{"formula": "Nb5Rh6Cu", "sg": "#71", "xc": "r²SCAN", "density of states at the Fermi level [per eV per atom]": 0.65}
{"formula": "C21H30AuF6Sb", "sg": "R3", "xc": "r²SCAN+rVV10 shifted to the HSE06 gap", "n∞": 1.69, "optical permittivity ε_opt": 2.86, "refractive index at 589 nm": 1.72, "long-wavelength birefringence": 0.096, "birefringence at 589 nm": 0.110, "Abbe value": 41}
{"formula": "Cd3S2Te", "sg": "#119", "xc": "BEEF-vdW", "average volume per atom [Å^3/atom]": 30}
{"formula": "NaLi3MnH6", "sg": "#166", "xc": "r²SCAN", "Li quadrupolar coupling constant CQ (absolute value) [MHz]": 0.331, "highest NQR transition frequency for Li [MHz]": 0.170, "electric field gradient Vzz at Mn [×10²¹ V/m²]": 7.89, "EFG asymmetry (Mn)": 0.00, "Mn quadrupolar coupling constant CQ (absolute value) [MHz]": 63.0, "highest NQR transition frequency for Mn [MHz]": 18.9}
{"formula": "Ti8Sn2Sb", "sg": "C2/m", "xc": "r²SCAN", "⟨V_Bader⟩(Ti) [Å^3]": 14.8, "⟨V_Bader⟩(Sn) [Å^3]": 27.7, "⟨V_Bader⟩(Sb) [Å^3]": 27.7}
{"formula": "Sr4ZrN4", "sg": "#2", "case": "at a temperature of 300 K", "xc": "r²SCAN", "50% thermal conductivity accumulation frequency at 100 nm grain size [cm^-1]": 60, "90% thermal conductivity accumulation frequency at 100 nm grain size [cm^-1]": 175}
{"formula": "FeNi5Pd2", "sg": "I4/mmm", "xc": "r²SCAN", "ε″ (interband, 3 eV)": 12, "ε″ (interband, 5 eV)": 5.2}
{"formula": "FeIrCl6", "sg": "#163", "xc": "r²SCAN+U+rVV10", "ΔE to next VB (same spin) [eV]": 0.01}